compound  space group  theory  average volume per atom [A^3/atom]
Ca2IrH5  P4/nmm, tetragonal  r2SCAN meta-GGA  11.8